Computed values

We ran HSE06 on K$_2$NaUCl$_6$ [Fm-3m, no. 225] and found that its net spin moment is 0.30 μB/atom. When Cu2AuGeSe4 [I-42m] is calculated with r2SCAN, the bandgap calculated with spin–orbit coupling (SOC) is 0.00 eV.